Computed values

According to PET-OMat-S (machine-learned potential), YPd2AlGa2 (P-3m1, trigonal) has a lowest optical phonon at the zone centre (negative if imaginary) of 81.03 cm⁻¹.
According to HSE06, Ti4PtAg (P4/mmm) has a lowest optical phonon at the zone centre (negative if imaginary) of 86.53 cm⁻¹.
At the HSE06 level, Al3Ga2Sb2As3 (Cm) (+1% biaxial strain in the (001) plane) shows a lowest optical phonon at the zone centre (negative if imaginary) of 58.38 cm⁻¹.
At the HSE06+D3(BJ) level, GaSbOS2 (P4/nmm, tetragonal) shows a lowest optical phonon at the zone centre (negative if imaginary) of -132.8 cm⁻¹.
According to PET-OMAD-S (machine-learned potential), Ba2Rh (P-3m1, trigonal) (in the unit cell of Ba2Au) has a lowest optical phonon at the zone centre (negative if imaginary) of 55.78 cm⁻¹.
At the SevenNet-l3i5 (machine-learned potential) level, NaLuAs2O7 (C2, monoclinic) shows a lowest optical phonon at the zone centre (negative if imaginary) of -27.54 cm⁻¹.
At the WC level, CsRbH2I4 (I422) shows a lowest optical phonon at the zone centre (negative if imaginary) of 19.25 cm⁻¹.
At the PET-OMat-S (machine-learned potential) level, TaCo2Pd (Pmmn, orthorhombic) shows a lowest optical phonon at the zone centre (negative if imaginary) of 90.91 cm⁻¹.
At the N12 level, K2ThCu2S4 (C2/m, monoclinic) (P = 6 GPa) shows a lowest optical phonon at the zone centre (negative if imaginary) of 86.65 cm⁻¹.
At the GGA-PBEsol level, lithium peroxide (P-62m, hexagonal) (P = 6 GPa) shows a lowest optical phonon at the zone centre (negative if imaginary) of 139.5 cm⁻¹, a mean lattice thermal conductivity at 300 K of 11.31 W/(m K), a lattice thermal conductivity across the c axis at 300 K of 10.65 W/(m K), a lattice thermal conductivity along the c axis at 300 K of 12.64 W/(m K) and a mean lattice thermal conductivity at 300 K with a single isotope of each element of 11.38 W/(m K).
According to GGA-PBEsol, ScAl5N6 (P-4m2, tetragonal) (-0.8% (110) biaxial strain) has a lowest optical phonon at the zone centre (negative if imaginary) of 121.4 cm⁻¹, a mean lattice thermal conductivity at 300 K of 104.5 W/(m K), a lattice thermal conductivity across the c axis at 300 K of 133.9 W/(m K), a lattice thermal conductivity along the c axis at 300 K of 45.71 W/(m K) and a mean lattice thermal conductivity at 300 K with a single isotope of each element of 104.6 W/(m K).
According to MACE-MPA-0 (machine-learned potential), LaFe2C2 (I4/mmm, tetragonal) has a lowest optical phonon at the zone centre (negative if imaginary) of 86.97 cm⁻¹.